Computed values

[r2SCAN] TiMnC [P-62m]: electric field gradient (EFG) Vzz at titanium nuclei = 0.97 ×10²¹ V/m², EFG asymmetry parameter η at the Ti site = 1, magnitude of e²qQ/h at the Ti site = 5.80 MHz, maximum titanium nuclear quadrupole resonance (NQR) frequency = 1.11 MHz, electric field gradient (EFG) Vzz at manganese nuclei = 4.89 ×10²¹ V/m², EFG asymmetry parameter η at the Mn site = 0.15
[r2SCAN] GaSnSbO6 [P-31c]: Pugh ratio (K/G) = 1.93, speed of sound (longitudinal) = 7.21 km s⁻¹, vt = 3.99 km s⁻¹, average sound speed v_avg = 4.45 km s⁻¹, Debye temperature θD = 595 K, minimal lattice thermal conductivity (k_min) = 1.7 W/mK
[r²SCAN+U] BaSr2Cu3O6 [P4/mmm]: magnitude of e²qQ/h at the Sr site = 26.5 MHz, maximum strontium nuclear quadrupole resonance (NQR) frequency = 4.42 MHz
[r2SCAN] WRu7 [P-6m2]: electric field gradient (EFG) Vzz at tungsten nuclei = -7.36 ×10²¹ V/m², EFG asymmetry parameter η at the W site = 0.00
[r²SCAN+rVV10] TlBiP2Se6 [P21/c]: effective mass of holes at 17° to the c-axis = 0.55 mₑ, b-axis hole effective mass = 1.5 mₑ, mh* (17° from a*) = 2.3 mₑ
[r²SCAN+U+rVV10] Li2Ni(CO3)2·4H2O [P21/c]: E_form = -1.40 eV/atom
[PBEsol] PtPd2Cd [P4/mmm]: lowest zone-center optical phonon frequency (negative if imaginary) = 119.3 cm⁻¹
[r2SCAN] Mn2AlHfSiN5 [P21]: mean atomic volume = 11.8 Å^3/atom
[r²SCAN + SOC] Ba3MoO6 [P21/c], electrons: thermopower at 300 K for a doping level of 1e+18 cm⁻³ = -548 μV/K, thermopower at 300 K for a doping level of 1e+19 cm⁻³ = -355 μV/K, thermopower at 300 K for a doping level of 1e+20 cm⁻³ = -187 μV/K, thermopower at 300 K for a doping level of 1e+21 cm⁻³ = -64 μV/K
[r2SCAN] BaAgGe2 [Cmcm]: L* = 72, a* value = 2, colour coordinate b* = 1, chroma (C*ab) = 2
[rev-vdW-DF2] Si2S3Se [P-1], P-1-type order, 50% pairs of dissimilar atoms: effective mass of electrons = 0.89 mₑ
[r2SCAN] Sr2Pd3Sb2 [C2/m]: electric field gradient (EFG) Vzz at strontium nuclei = 5.17 ×10²¹ V/m², EFG asymmetry parameter η at the Sr site = 0.54, magnitude of e²qQ/h at the Sr site = 38.1 MHz, maximum strontium nuclear quadrupole resonance (NQR) frequency = 6.20 MHz, electric field gradient (EFG) Vzz at antimony nuclei = -17.0 ×10²¹ V/m², EFG asymmetry parameter η at the Sb site = 0.65
[r2SCAN] Ba2Pt4Ga3Bi [P-4m2]: 4p-projected electron count per Ga site in the occupied bands = 2.2, barycentre of the filled part of the Ga 4p band referenced to the Fermi energy = -3.16 eV, 6s-projected electron count per Bi site in the occupied bands = 1.7, barycentre of the filled part of the Bi 6s band referenced to the Fermi energy = -11.20 eV, 6p-projected electron count per Bi site in the occupied bands = 3.4, barycentre of the filled part of the Bi 6p band referenced to the Fermi energy = -3.50 eV
[r²SCAN with HSE06 band edges] Cd4Al6MoO16 [I-43m] (remark: only lower bounds): EC − EF at the n-type dopability limit = -0.07 eV
[r2SCAN] Mg7Ag2Au2 [Imm2]: theoretical band gap Eg = 0.00 eV
[HSE06] AgCuFe2Se4 [I-4]: theoretical direct band gap = 1.47 eV, bandgap calculated with spin–orbit coupling (SOC) = 1.38 eV
[r2SCAN] HfTi2NiCu2Al3 [Amm2]: imaginary part of the interband dielectric function at 3 eV = 16, imaginary part of the interband dielectric function at 5 eV = 9.6
[r2SCAN] ZrFeNiSi2 [I-4m2]: electric field gradient (EFG) Vzz at nickel nuclei = 0.75 ×10²¹ V/m², EFG asymmetry parameter η at the Ni site = 0.11, magnitude of e²qQ/h at the Ni site = 2.92 MHz, maximum nickel nuclear quadrupole resonance (NQR) frequency = 1.46 MHz, electric field gradient (EFG) Vzz at silicon nuclei = -1.39 ×10²¹ V/m², EFG asymmetry parameter η at the Si site = 0.79
[r2SCAN] LaIrGe2 [Cmcm]: volume-normalized absorption cross section of a small nanosphere in water (400–700 nm) = 18 μm²/μm³, volume-normalized absorption cross section of a small nanosphere in water (700–1350 nm) = 7.5 μm²/μm³
[HSE06] NaVH3BP2O10 [C2/c]: magnitude of the largest V magnetic moment within atomic spheres = 1.56 Bohr magnetons
[r²SCAN+rVV10] Na2SrOsCl8 [P2/m]: E_form = -1.66 eV/atom
[r2SCAN] Ga2O3 [Pbcn], +1% biaxial strain in the (100) plane: total (electronic + ionic) dielectric constant = 15.9; vs measured: unstrained Ga2O3 (C2/m): static permittivity = 9.93
[HSE06] Y2LiSb4 [P-4m2]: mean atomic volume = 25.3 Å^3/atom
[r2SCAN] SrAg2 [P6/mmm]: G = 17.0 GPa, elastic modulus = 44.8 GPa, Poisson coefficient = 0.32, density ρ = 6.30 g/cm³, bulk modulus = 38.1 GPa, A^U = 0.49